- Sr2NiMoO6 (I4/m): DFT (r2SCAN) (remark: not the ground state) cell volume (20 atoms) 242.3 Å³
- K2LiP (R3m): PET-OMat-S (machine-learned potential) (remark: doubtful: it relaxed to a cell whose proportions differ from the given one's by over 8%) cell volume (hexagonal axes) 373.0 Å³, number of atoms in the cell 12